compound & symmetry & functional & result \\
\hline
Cs2CaClI3 & Immm & SevenNet-l3i5 (machine-learned potential) & conventional cell volume (14 atoms) 671.0 Å³; volume per atom 47.93 Å³ \\
BiLiSe$_2$ & #43 & r2SCAN+rVV10 & conventional cell volume 772.5 Å³; number of formula units Z 8; volume per atom 24.14 Å³ \\
HgZn$_5$Se$_4$Te$_2$ & #157 & MACE-MPA-0 (machine-learned potential) & conventional cell volume (Z = 1) 320.5 Å³ \\
WYMgSrO$_6$ & #8 & DFT-PBEsol & conventional cell volume (20 atoms) 254.3 Å³ \\
Cd$_4$SiS$_6$ & #9 & DFT-PBEsol & conventional cell volume 992.4 Å³; number of atoms in the cell 44 \\
Al$_4$PtNi$_7$ & #6 & DFT-PBEsol & conventional cell volume (12 atoms) 139.8 Å³ \\
NbZrHf$_2$O$_8$ & #25 & MACE-MPA-0 (machine-learned potential) & conventional cell volume 135.5 Å³; number of atoms in the cell 12 \\
PtNb & #129 & MS-PBEl & conventional cell volume (4 atoms) 65.10 Å³; volume per atom 16.28 Å³ \\
GaCu$_2$Zr & #194 & DFT-r2SCAN & conventional cell volume 121.1 Å³; number of formula units Z 2 \\
MgPb2SSe2 & P3m1 & DFT-r2SCAN & conventional cell volume 152.6 Å³; number of formula units Z 1 \\
Sc4Fe4Ge7 & Fmmm & DFT-PBE & conventional cell volume (120 atoms) 1871 Å³ \\
ZnNi$_2$Co & #139 & MACE-MPA-0 (machine-learned potential) & conventional cell volume (8 atoms) 92.77 Å³; volume per atom 11.60 Å³ \\